DFT results

Calculations on MgZnWN3 (space group Cc) with DFT-r2SCAN yield a unit-cell volume (24 atoms) of 300.2 Å³.
Calculations on SnAlNb6 (space group Pm-3) with DFT-r2SCAN yield a unit-cell volume of 144.0 Å³, a number of formula units Z of 1 and a volume per atom of 18.00 Å³.
Calculations on BaZrAl4Si3Ge (space group Pm) with MACE-MPA-0 (machine-learned potential) yield a unit-cell volume (10 atoms) of 211.8 Å³.
Calculations on ordered Zr0.5Ti0.5SSe (space group P3m1) with optB88-vdW yield a unit-cell volume of 137.0 Å³ and a number of atoms in the cell of 6.
Calculations on BiSr4LiTe3 (space group Pnma) with r2SCAN+rVV10 yield a unit-cell volume (36 atoms) of 1251 Å³.
Calculations on NiLa3SiS7 (space group P1) with DFT-r2SCAN yield a unit-cell volume of 542.6 Å³, a number of formula units Z of 2 and a volume per atom of 22.61 Å³.
With DFT-r2SCAN, we obtain for IrTbGe (space group Pnma) a unit-cell volume of 224.9 Å³ and a number of formula units Z of 4.
With DFT-r2SCAN, we obtain for Zn5Sr2Si (space group Cmcm) a unit-cell volume of 670.4 Å³ and a number of formula units Z of 4.
With DFT-PBEsol, we obtain for In4NP2As (space group Cm) a unit-cell volume (16 atoms) of 370.9 Å³ and a volume per atom of 23.18 Å³.
Calculations on beta-Co2SiO4 with DFT-r2SCAN yield a unit-cell volume of 547.1 Å³ and a number of formula units Z of 8.
Calculations on PdAgCo2 (space group P-6m2) with DFT-PBE yield a unit-cell volume of 167.5 Å³ and a number of formula units Z of 3.
Calculations on MnSe2 (space group Cmmm) with DFT-HSE06 yield a unit-cell volume of 262.0 Å³ and a number of atoms in the cell of 12.
Calculations on CSi7 (space group P-4m2) with DFT-r2SCAN yield a unit-cell volume (8 atoms) of 138.8 Å³ and a volume per atom of 17.36 Å³.
Calculations on Cd2SSe (space group P3m1) with Stillinger-Weber (force field) yield a unit-cell volume of 104.9 Å³ and a number of formula units Z of 1.
Calculations on CuAl (space group P4/mmm) with r2SCAN+rVV10 yield a unit-cell volume of 25.79 Å³, a number of atoms in the cell of 2 and a volume per atom of 12.89 Å³.
With PET-MAD-S 1.6 (machine-learned potential), we obtain for BeGePSb (space group Cc) a unit-cell volume (16 atoms) of 337.3 Å³.
Calculations on SnMgO3 (space group P21/m) with DFT-HSE06 yield a unit-cell volume (10 atoms) of 130.2 Å³.
Calculations on Y4CuAg3Te8 (space group P-4) with PET-OMat-S+D3(BJ) (machine-learned potential) yield a unit-cell volume (Z = 1) of 557.9 Å³.
Calculations on HI (space group P213) with r2SCAN+rVV10 yield a unit-cell volume (Z = 4) of 234.4 Å³.
With DFT (LDA), we obtain for hexagonal close-packed Tb a unit-cell volume (2 atoms) of 57.62 Å³.
With DFT-PBE, we obtain for EuRh2Be3 (space group P6/mmm) a unit-cell volume of 85.80 Å³ and a number of atoms in the cell of 6.
Calculations on Ni3Co3Cd2C2 (space group P-4m2) with DFT-PBEsol yield a unit-cell volume (10 atoms) of 109.2 Å³.
With DFT-r2SCAN, we obtain for LuWN3 (space group C2/c) a unit-cell volume (Z = 8) of 597.2 Å³.
With DFT-PBEsol, we obtain for Ruddlesden-Popper Ba2ZrO4 (space group I4/mmm) a unit-cell volume of 232.0 Å³ and a number of atoms in the cell of 14.
Calculations on SbI3 (space group P63) with r2SCAN+D3(BJ) yield a unit-cell volume (8 atoms) of 347.7 Å³.
Calculations on PdCoSr (space group Pnma) with DFT-r2SCAN yield a unit-cell volume (Z = 4) of 262.7 Å³.
With r2SCAN+SOC, we obtain for AlCu4Mg3 (space group I4/mmm) a unit-cell volume of 231.8 Å³, a number of formula units Z of 2 and a volume per atom of 14.49 Å³.
Calculations on AuCu2F8 (space group P-1) with r2SCAN+rVV10 yield a unit-cell volume of 140.9 Å³ and a number of atoms in the cell of 11.
With DFT-r2SCAN, we obtain for Ga3Ru2 (space group I4/mmm) a unit-cell volume (Z = 2) of 137.8 Å³ and a volume per atom of 13.78 Å³.
Calculations on Pd2Sr2O5 (space group P21/m) with DFT-r2SCAN yield a unit-cell volume (Z = 2) of 241.7 Å³ and a volume per atom of 13.43 Å³.
With optB88-vdW, we obtain for zinc-blende CdS a unit-cell volume (Z = 4) of 211.6 Å³.
With DFT-r2SCAN, we obtain for AlPO4 (space group P3121) a unit-cell volume of 284.2 Å³ and a number of formula units Z of 3.